First-principles data

## TiMo$_2$Au [P4/nmm, tetragonal]
r²SCAN results
unit cell volume (8 atoms): 128.5 Å³
volume per atom: 16.06 Å³

## B2 CoAl [Pm-3m]
r²SCAN results
unit cell volume: 22.45 Å³
number of formula units Z: 1
volume per atom: 11.22 Å³

## KSe$_3$Cl [R3m, rhombohedral]
GGA-PBEsol results
unit cell volume (hexagonal axes, 15 atoms): 459.1 Å³
volume per atom: 30.61 Å³

## bcc iron
r²SCAN results
unit cell volume (2 atoms): 23.62 Å³
volume per atom: 11.81 Å³

## Gd2Au2In [P4/mbm]
r²SCAN results
unit cell volume (Z = 2): 240.3 Å³

## Cu$_2$HgSiO$_4$ [Pmn2$_1$, orthorhombic]
optB88-vdW results
unit cell volume (Z = 2): 196.8 Å³

## Rb$_2$AsCl$_3$F$_2$ [P$\bar{1}$, triclinic]
r2SCAN+rVV10 results
unit cell volume: 575.8 Å³
number of formula units Z: 3

## Al3InSb4 [P-43m]
GGA-PBE results
unit cell volume: 255.6 Å³
number of formula units Z: 1
volume per atom: 31.96 Å³

## YGa$_8$Al$_7$As$_{16}$ [I$\bar{4}$2m, tetragonal]
HSE results
unit cell volume: 1509 Å³
number of atoms in the cell: 64

## LaZrAs [I4/mmm]
r2SCAN+rVV10 results
unit cell volume: 296.3 Å³
number of atoms in the cell: 12
volume per atom: 24.69 Å³

## K$_4$Na$_4$AsPCl$_2$ [Pm, monoclinic]
PET-OMat-S (machine-learned potential) results
unit cell volume (12 atoms): 371.5 Å³
volume per atom: 30.96 Å³

## MgCdZnSe3 [R3m]
HSE results
unit cell volume (hexagonal axes, Z = 3): 470.8 Å³

## NiAg$_2$Zn [P4/mmm, tetragonal]
GGA-PBEsol results
unit cell volume: 56.72 Å³
number of atoms in the cell: 4

## Cu4Zn2Sn2SeS3Te4 [Cm]
PET-MAD-S 1.6 (machine-learned potential) results
unit cell volume: 783.9 Å³
number of atoms in the cell: 32
volume per atom: 24.50 Å³

## AgCu$_4$NiSn$_2$ [Amm2, orthorhombic]
GGA-PBEsol results
unit cell volume (16 atoms): 229.3 Å³

## CrCo$_2$GaC [P4/mmm, tetragonal]
SevenNet-0 (machine-learned potential) results
unit cell volume: 54.11 Å³
number of formula units Z: 1